Ag2CrBr6 in R-3 by r²SCAN+rVV10 (remark: another spin order may be lower) -> total magnetic moment 2.02 μB per formula unit